First-principles data

Calculations on C10H7Cl2NO in P-1 with r2SCAN+rVV10 yield a zz component of the O electric-field-gradient tensor in its principal axis system of 16.8 ×10²¹ V/m², a η of the EFG at O of 0.66, an O quadrupolar coupling constant CQ (absolute value) of 10.4 MHz, a highest pure quadrupole resonance frequency of oxygen of 2.91 MHz, a zz component of the N electric-field-gradient tensor in its principal axis system of -9.02 ×10²¹ V/m² and a η of the EFG at N of 0.08.
Calculations on Ru5Ti4W in P4/mmm with DFT-r2SCAN yield a zz component of the W electric-field-gradient tensor in its principal axis system of 3.21 ×10²¹ V/m² and a η of the EFG at W of 0.00.
Calculations on Cu3DyGa2 in P6/mmm with DFT-r2SCAN yield a zz component of the Cu electric-field-gradient tensor in its principal axis system of 1.40 ×10²¹ V/m², a η of the EFG at Cu of 0.70, a Cu quadrupolar coupling constant CQ (absolute value) of 7.44 MHz, a highest pure quadrupole resonance frequency of copper of 4.01 MHz, a zz component of the Ga electric-field-gradient tensor in its principal axis system of -6.92 ×10²¹ V/m² and a η of the EFG at Ga of 0.00.
Calculations on Au3La4Ni in Pmm2 with DFT-r2SCAN yield a zz component of the Ni electric-field-gradient tensor in its principal axis system of -2.15 ×10²¹ V/m², a η of the EFG at Ni of 0.01, a Ni quadrupolar coupling constant CQ (absolute value) of 8.41 MHz and a highest pure quadrupole resonance frequency of nickel of 4.21 MHz.
Calculations on O8PtSrV2 in P-3m1 with DFT-r2SCAN yield a zz component of the Sr electric-field-gradient tensor in its principal axis system of -10.8 ×10²¹ V/m², a η of the EFG at Sr of 0.00, a Sr quadrupolar coupling constant CQ (absolute value) of 79.9 MHz, a highest pure quadrupole resonance frequency of strontium of 13.3 MHz, a zz component of the V electric-field-gradient tensor in its principal axis system of 0.18 ×10²¹ V/m² and a η of the EFG at V of 0.00.
Calculations on Cl18GdKNb6 in R3 with r2SCAN+rVV10 yield a zz component of the K electric-field-gradient tensor in its principal axis system of 0.22 ×10²¹ V/m², a η of the EFG at K of 0.00, a K quadrupolar coupling constant CQ (absolute value) of 0.323 MHz, a highest pure quadrupole resonance frequency of potassium of 0.161 MHz, a zz component of the Gd electric-field-gradient tensor in its principal axis system of -0.97 ×10²¹ V/m² and a η of the EFG at Gd of 0.00.
With DFT-r2SCAN, we obtain for LaPdGa3 in I4mm a zz component of the La electric-field-gradient tensor in its principal axis system of 6.85 ×10²¹ V/m², a η of the EFG at La of 0.00, a La quadrupolar coupling constant CQ (absolute value) of 34.1 MHz, a highest pure quadrupole resonance frequency of lanthanum of 7.31 MHz, a zz component of the Pd electric-field-gradient tensor in its principal axis system of -0.98 ×10²¹ V/m² and a η of the EFG at Pd of 0.00.
With DFT-r2SCAN, we obtain for Ag14GeMg in Amm2 a zz component of the Mg electric-field-gradient tensor in its principal axis system of -0.30 ×10²¹ V/m², a η of the EFG at Mg of 0.47, a Mg quadrupolar coupling constant CQ (absolute value) of 1.46 MHz, a highest pure quadrupole resonance frequency of magnesium of 0.420 MHz, a zz component of the Ge electric-field-gradient tensor in its principal axis system of -5.05 ×10²¹ V/m² and a η of the EFG at Ge of 0.20.
Calculations on NbSe2IBr in P-1 with r2SCAN+rVV10 yield a zz component of the Nb electric-field-gradient tensor in its principal axis system of 7.39 ×10²¹ V/m², a η of the EFG at Nb of 0.35, a Nb quadrupolar coupling constant CQ (absolute value) of 57.2 MHz, a highest pure quadrupole resonance frequency of niobium of 9.44 MHz, a zz component of the I electric-field-gradient tensor in its principal axis system of -39.5 ×10²¹ V/m² and a η of the EFG at I of 0.78.
Calculations on MoPd2Pt3 in Cmmm with DFT-r2SCAN yield a zz component of the Mo electric-field-gradient tensor in its principal axis system of 1.80 ×10²¹ V/m², a Mo quadrupolar coupling constant CQ (absolute value) of 0.958 MHz, a highest pure quadrupole resonance frequency of molybdenum of 0.257 MHz, a zz component of the Pd electric-field-gradient tensor in its principal axis system of -4.52 ×10²¹ V/m² and a η of the EFG at Pd of 0.56.
Calculations on BeFO4PRa in Cc with DFT-r2SCAN yield a zz component of the P electric-field-gradient tensor in its principal axis system of -1.70 ×10²¹ V/m², a η of the EFG at P of 0.03, a zz component of the F electric-field-gradient tensor in its principal axis system of 4.91 ×10²¹ V/m² and a η of the EFG at F of 0.08.
Calculations on Au5Ca2Ge3 in Ibam with DFT-r2SCAN yield a zz component of the Ca electric-field-gradient tensor in its principal axis system of 0.79 ×10²¹ V/m², a η of the EFG at Ca of 0.44, a Ca quadrupolar coupling constant CQ (absolute value) of 0.782 MHz and a highest pure quadrupole resonance frequency of calcium of 0.164 MHz.